Simulation summary

r2SCAN run on rhombohedral Ag2I2PbSe in #160 finished: unit cell volume (hexagonal axes) = 597.8 Å³, number of atoms in the cell = 18
r2SCAN run on monoclinic CaWO4 (calcium wolframate) in #13 finished: volume of the unit cell = 152.6 Å³, number of formula units Z = 2, volume per atom = 12.72 Å³
r²SCAN+D3(BJ) run on monoclinic ordered W0.5Mo0.5S2 in #7 finished: volume of the unit cell (12 atoms) = 214.7 Å³
HSE06 run on orthorhombic Ge3Hf4SiTi2 in #38 finished: unit cell volume = 354.0 Å³, number of formula units Z = 2
revPBE run on tetragonal BiCuOSe (bismuth copper selenium oxide) in #129 finished: cell volume V (8 atoms) = 145.8 Å³
r²SCAN+U+rVV10 run on rhombohedral CdCl6K2Ni in #166 finished: unit cell volume (hexagonal axes, 60 atoms) = 1510 Å³, volume per atom = 25.16 Å³
r²SCAN+rVV10 run on tetragonal P2PuS6 in #84 finished: volume of the conventional unit cell = 454.7 Å³, number of formula units Z = 2, volume per atom = 25.26 Å³
PBEsol run on monoclinic AsCo2MgP in #8 (remark: doubtful: it relaxed to a cell whose proportions differ from the given one's by over 8%) finished: unit cell volume (Z = 6) = 411.2 Å³